DFT results

ilmenite NaSbO3
functional: r2SCAN+rVV10
net magnetization: 0.00 μB/atom

C9H5N (P-1), +1.5% isotropic strain within the (001) plane
functional: rVV10
electron effective mass: 1.98 m_0

L12 FeNi3 (Pm-3m), (311) slab, 4.2 Å thick film
functional: DFT (PBEsol)
average DOS within approximately ±0.2 eV of the Fermi level: 1.051 states/eV per atom
spin polarization near the Fermi level: -68.85 %
largest local spin magnetic moment μ_spin: 3.005 μ_B

fcc Ag(110)/cubic SiGe(110) junction
functional: r2SCAN+rVV10
remark: this method failed a lab check: work of separation
work of separation per unit area: 1.82 J/m^2

Nb2W2S5Se3 (P3m1), at 3 GPa
functional: HSE06+D3(BJ)
calculated Eg: 0.00 eV

LiNbO3-type SnZnO3, +2.25% strain along the [0001] axis, no transverse cell relaxation
functional: rigid-ion Morse (force field)
strain energy Es: 5.197 meV per atom
uniaxial stress σ (positive in tension): 6.620 GPa

NiTa2O6 (P321)
functional: r2SCAN+U, with HSE06's ε∞
static εr: 34.7
measured: NiTa2O6 (P42/mnm): static permittivity 25 (ceramic, at microwave frequency)

Ca7CuZn8O16 (calcium copper zinc oxide) (P1)
functional: r2SCANh
remark: the magnetic order is undecided
largest atom-resolved magnetic moment: 0.70 μ_B
saturation magnetisation μ_0M_s: 0.03 T
energy of the lowest non-ferromagnetic order relative to the ferromagnetic state: -0.1 meV per magnetic atom

ordered GaAs0.75Sb0.25 (R3m), same cell size and shape as In4As3Sb
functional: r2SCAN meta-GGA
mean nearest-neighbour distance: 2.649 Å
mean bond length between the Ga site and its 4 nearest neighbours: 2.697 Å

Sc2AlSi2 (scandium aluminum silicide) (P4/mbm), (100) slab, Al-terminated, with Si beneath
functional: r2SCAN meta-GGA
work function Φ: 4.49 eV

tetragonal Ga2AsP(100) [zincblende (110)]/tetragonal InGaP2(100) [zincblende (110)] heterointerface
functional: r2SCAN+rVV10
remark: not checked against measurements
valence band lineup (Ga2AsP measured from InGaP2): 0.14 eV
conduction band lineup (Ga2AsP measured from InGaP2): 0.14 eV

ordered Cd0.2Zn0.8O (I-4m2), n-type conduction
functional: r2SCAN + SOC
remark: The undoped crystal's own electrons and holes change the coefficient by 10 μV/K or more up to 10¹⁸ per cm³ at 900 K, and the second set's often at heavier doping and lower temperature too. Those values hang on the gap, and on giving electrons and holes the same relaxation time. r2SCAN usually makes a gap too narrow. HSE06 gives these bands a gap of 1.88 eV
thermopower at room temperature for a doping level of 1e+18 cm⁻³: -255 uV/K
thermopower at room temperature for a doping level of 1e+19 cm⁻³: -97 uV/K
thermopower at room temperature for a doping level of 1e+20 cm⁻³: -29 uV/K

ZrPt5Co2 intermetallic (I4/mmm), spins antiparallel between neighbouring (001) planes
functional: DFT (PBEsol)
net magnetization: 0.00 μB/atom

InPSe3S (P1), evaluated at temperature T = 300 K
functional: r2SCAN+rVV10
cubic-to-harmonic force ratio in percent at classical thermal displacements: 17
percentage contribution of four-phonon processes to the scattering of heat-carrying phonons: 14
tunnelling contribution as a percentage of thermal conductivity: 1

h-BN, Fe-on-B substitution (Fe_B)
functional: DD-RSH-CAM
(2+/0) CTL above the VBM: 0.42 eV
(2+/0) CTL below the CBM: 6.32 eV
(0/1-) CTL above the VBM: 4.53 eV
(0/1-) CTL below the CBM: 2.21 eV
(1-/2-) CTL above the VBM: 6.54 eV
(1-/2-) CTL below the CBM: 0.20 eV

Co2Ni3Cu intermetallic (P-3m1)
functional: r2SCAN meta-GGA
mean atoms-in-molecules (AIM) charge on Co: 0.11 e
mean atoms-in-molecules (AIM) charge on Ni: -0.07 e
mean atoms-in-molecules (AIM) charge on Cu: -0.02 e